| formula | symmetry | system | method | remark | result |
|---|---|---|---|---|---|
| Ba$_2$ZnGa$_3$Sn$_4$ | P$\bar{4}$m2 | - | r²SCAN | - | EFG tensor eigenvalue V$_{zz}$ for Ba 0.76 ×10²¹ V/m²; η$_Q$(Ba) 0.28; Ba NQCC (absolute value) 4.35 MHz; highest NQR transition frequency for Ba 2.20 MHz; EFG tensor eigenvalue V$_{zz}$ for Zn -0.62 ×10²¹ V/m²; η$_Q$(Zn) 0.00 |
| Ba$_2$HgTeO$_6$ | C2/m | - | r²SCAN | - | effective mass of electrons at an angle of 19° to the normal of the (100) plane 0.45 m_e; b-axis electron effective mass 0.57 m_e; electron effective mass at 19° from the c axis 0.66 m_e |
| Y$_3$O$_3$S | R$\bar{3}$ | hole carriers | r2SCAN + spin-orbit coupling | The undoped crystal's own electrons and holes change the coefficient by 10 μV/K or more up to 10¹⁸ per cm³ at 600 K and up to 10¹⁹ at 900 K, and the second set's often at heavier doping and lower temperature too. Those values, of which some even have their sign reversed, hang on the gap, and on giving electrons and holes the same relaxation time. r2SCAN usually makes a gap too narrow. HSE06 gives these bands a gap of 1.39 eV | Seebeck coefficient α for a doping density of 1e+18/cm³ at 900 K -300 μV K⁻¹; Seebeck coefficient α for a doping density of 1e+19/cm³ at 900 K 466 μV K⁻¹; Seebeck coefficient α for a doping density of 1e+20/cm³ at 900 K 409 μV K⁻¹; Seebeck coefficient α for a doping density of 1e+21/cm³ at 900 K 206 μV K⁻¹ |
| Nb$_3$B$_4$ | Immm | - | r²SCAN | - | bulk modulus 283 GPa |